scheelite-type CrHoO4 was studied in r²SCAN+U, where its max. spin moment in a sphere (excl. 4f moments) equals 0.80 Bohr magnetons.